When Y2ZrN3 (P-3m1) is calculated with r2SCAN, the plasma energy ħω_p along a is 5.2 eV and the c-axis plasma frequency is 3.5 eV. We ran r²SCAN+rVV10 on NbO(N$_{2}$H$_{6}$)F$_{5}$·H$_{2}$O (Pnma, #62) and found that its average atomic basin volume of nitrogen from Bader analysis is 10.8 Å3, its average atomic basin volume of hydrogen from Bader analysis is 1.9 Å3, its average atomic basin volume of niobium from Bader analysis is 8.9 Å3, its average atomic basin volume of oxygen from Bader analysis is 16.2 Å3 and its average atomic basin volume of fluorine from Bader analysis is 14.8 Å3. When Pd$_{3}$VS$_{4}$ (P-43m, #215) is calculated with r2SCAN, the magnetization M is 0.00 Bohr magnetons per atom. We ran r2SCAN on AgBSe$_{2}$ (Cc, #9) and found that its elastic modulus c$_{44}$ is 33.5 GPa, its elastic modulus c$_{55}$ is 13.8 GPa, its elastic modulus c$_{66}$ is 8.2 GPa, its elastic modulus c$_{15}$ is -12.7 GPa, its elastic modulus c$_{25}$ is -7.0 GPa and its elastic modulus c$_{35}$ is -29.2 GPa. We ran r²SCAN+D3(BJ) on V$_{2}$Al (I4/mmm, #139) and found that its density of states within about 0.2 eV of the Fermi energy is 0.817 states/eV per atom, its mean carrier speed at the Fermi energy is 3.002 10⁵ m/s, its Drude plasma energy ħω_p averaged over directions is 4.172 eV, its Drude plasma frequency for light polarized in the basal plane is 4.884 eV, its ħω_p,c is 2.127 eV and its ρ × λ (directional average) is 10.46 10⁻¹⁶ Ω m². When Er$_{2}$Pd$_{2}$Pb (P4/mbm, #127) is calculated with r2SCAN, the imaginary part of the interband dielectric function at 0.5 eV is 48, the imaginary part of the interband dielectric function at 0.75 eV is 44, the imaginary part of the interband dielectric function at 1 eV is 42, the imaginary part of the interband dielectric function at 1.25 eV is 25, the imaginary part of the interband dielectric function at 1.5 eV is 18 and the imaginary part of the interband dielectric function at 2 eV is 18. We ran r2SCAN on the Ca$_{2}$Zn$_{7}$Al (112) surface (P-4m2, #115) and found that its γ$_{surf}$ is 0.91 J/m^2. When Sc$_{4}$CoNi$_{2}$Cu (R-3m, #166) is calculated with r2SCAN, the DOS at the Fermi level is 0.51 per eV per atom. When ordered BeSe$_{0.25}$S$_{0.75}$ (I4mm, #107) is calculated with rVV10, the K$_{0}$ is 32 GPa. We ran PBEsol on GdErB$_{3}$C$_{2}$ (Pmmm, #47) (2:2 superlattice) and found that its atomic volume is 11.8 Å³/atom. When Pb4CdS3Se2 (I4mm) is calculated with r2SCAN, the conduction-band effective mass is 0.21 m₀. We ran r2SCAN on trizinc bis(orthophosphate) (P-1, #2) and found that its VB1–VB2 splitting is 0.35 eV. We ran r2SCAN on the Ta$_{2}$Be (100) surface (I4/mcm, #140) and found that its workfunction is 4.11 eV. We ran r²SCAN+rVV10 shifted to the HSE06 gap on LiAgHgI4 (I-4) and found that its calculated absorption threshold measured from the band-gap energy is 0.03 eV, its photon energy hν at the 10 per micron onset of direct absorption is 3.20 eV, its α$_{direct}$ at λ = 589 nm is 0.00 per μm and its photovoltaic efficiency limit of a 0.5 μm film from direct optical transitions is 9.3 %. When a Sc dopant on an Al site (Sc$_\text{Al}$) in paraelectric barium monoaluminate (substitution level 1/12) is calculated with LDA (remark: doubtful: it includes the strain energy of another functional's geometry), the energy of substitution is -0.19 eV. When ScTa2Fe9 (R-3m) is calculated with r2SCAN, the atomic volume is 13.5 Å³/atom.